| crystal | space group | theory | remark | formation energy [eV per atom] |
|---|---|---|---|---|
| Pt₄Fe | C2, monoclinic | r2SCAN | - | -0.17 |
| Ba5Ca2Ta3O15 | I4/m | r2SCAN | - | -3.22 |
| W3Cr | Cmmm | LDA | doubtful: it includes the strain energy of another functional's geometry | 0.09 |
| TiRu2Al5 | Cm | r2SCAN+rVV10 | - | -0.35 |
| Hf₂CS | R3m, rhombohedral | r2SCAN | - | -1.51 |
| Sc8AgTe3 | Pm | r2SCAN | - | -0.74 |
| Ca2Ni3RhAs4 | P-4m2 | r2SCAN | - | -0.75 |
| AuAgCs₆S₂ | P6̄m2, hexagonal | AM05 | - | -0.65 |
| AuSr₃LiO₆ | R3̄c, rhombohedral | r2SCAN | - | -2.10 |
| CrAg₂TlCl₈ | P2/m, monoclinic | r2SCAN+U+rVV10 | - | -0.94 |
| NiZrGe₂ | P4/nmm, tetragonal | r2SCAN | - | -0.59 |
| CuYTl₂Se₃ | P6₃/mmc, hexagonal | r2SCAN+rVV10 | - | -1.04 |